First-principles data

Q: What does GFN1-xTB (tight binding) give for Sn (space group P63/mmc)?
A: The unit cell volume (8 atoms) is 275.8 Å³.

Q: What does DFT-PBEsol give for wurtzite CdTe (space group P63mc)?
A: The unit cell volume is 136.9 Å³, the number of formula units Z is 2 and the volume per atom is 34.23 Å³.

Q: What does r2SCAN+rVV10 give for Tl9BiTe6 (space group I4/m)?
A: The unit cell volume (Z = 2) is 1038 Å³.

Q: What does DFT-r2SCAN give for barium calcium plutonium oxide (Ba2CaPuO6) (space group No. 12)?
A: The volume of the conventional unit cell (Z = 2) is 321.8 Å³ and the volume per atom is 16.09 Å³.

Task: estimate the DFT-r2SCAN result for scandium titanium aluminum nitride (ScTi2AlN) (space group No. 123).
Answer: unit cell volume 74.35 Å³ and number of atoms in the cell 5

Task: estimate the r2SCAN+D3(BJ)-ATM result for Cs2SeF2Cl4 (space group I4/mmm).
Answer: unit cell volume (Z = 2) 508.0 Å³

Q: What does DFT-HSE06 give for barium strontium tantalum oxide (Ba4Sr2Ta2O11) (space group No. 38)?
A: The unit-cell volume is 659.3 Å³ and the number of atoms in the cell is 38.

Q: What does DFT-r2SCAN give for rock salt SeSn (remark: doubtful: the cell's symmetry or starting geometry may have kept it from a lower structure)?
A: The volume of the unit cell (Z = 4) is 217.8 Å³ and the volume per atom is 27.22 Å³.

Q: What does r2SCAN+rVV10 give for cesium palladium gold selenide (CsPd2AuSe4) (space group No. 65)?
A: The unit cell volume (Z = 2) is 481.6 Å³ and the volume per atom is 30.10 Å³.

Q: What does DFT-PBEsol give for BaPd5 intermetallic (space group No. 191)?
A: The cell volume V is 112.2 Å³ and the number of formula units Z is 1.

Task: estimate the r2SCAN+rVV10 result for nickel aluminum chloride (NiAlCl6) (space group No. 12).
Answer: unit-cell volume 680.1 Å³, number of formula units Z 4 and volume per atom 21.25 Å³

Task: estimate the r2SCAN-L result for magnesium copper indium sulfide (Mg2CuInS4) (space group No. 121).
Answer: cell volume 349.4 Å³ and number of formula units Z 2

Q: What does DFT-r2SCAN give for platinum indium germanide (Pt2InGe2) (space group No. 12)?
A: The unit cell volume is 185.5 Å³ and the number of atoms in the cell is 10.

Task: estimate the DFT-PBE result for defect chalcopyrite CdAl2Te4 (space group I-4).
Answer: unit cell volume (14 atoms) 472.4 Å³

Task: estimate the MACE-MPA-0 (machine-learned potential) result for Ag3NO4 (space group No. 215).
Answer: unit-cell volume (8 atoms) 108.9 Å³

Q: What does MACE-MPA-0 (machine-learned potential) give for cobalt palladium gallium antimonide (Co2Pd2GaSb) (space group No. 187)?
A: The cell volume V (6 atoms) is 86.40 Å³.

Q: What does r2SCAN+U give for strontium calcium copper oxide (SrCaCu2O4) (space group No. 139)?
A: The unit cell volume is 199.8 Å³, the number of atoms in the cell is 16 and the volume per atom is 12.49 Å³.

Task: estimate the PET-OMat-S (machine-learned potential) result for Ca4AuCu3 intermetallic (space group No. 25).
Answer: conventional cell volume 194.4 Å³ and number of formula units Z 1

Task: estimate the PET-OMat-S+D3(BJ) (machine-learned potential) result for S7SeW4 (space group No. 8).
Answer: volume of the conventional unit cell 430.4 Å³, number of formula units Z 2 and volume per atom 17.93 Å³

Task: estimate the DFT-r2SCAN result for scandium nickel phosphide (ScNi2P2) (space group No. 62).
Answer: volume of the unit cell (Z = 4) 283.2 Å³

Task: estimate the r2SCAN+rVV10 result for barium niobium oxide (BaNbO3) (space group No. 166).
Answer: cell volume (hexagonal axes) 447.9 Å³ and number of formula units Z 6

Q: What does PET-OMAD-S (machine-learned potential) give for BaNaAl8 intermetallic (space group No. 65)?
A: The volume of the conventional unit cell (Z = 2) is 441.7 Å³.

Q: What does DFT (LDA) give for indium gallium selenide (In5Ga3Se8) (space group No. 156)?
A: The cell volume V (16 atoms) is 423.2 Å³ and the volume per atom is 26.45 Å³.

Task: estimate the r2SCANh result for calcium lanthanum titanium oxide (CaLa2TiO6) (space group No. 148).
Answer: conventional cell volume (hexagonal axes, Z = 3) 405.4 Å³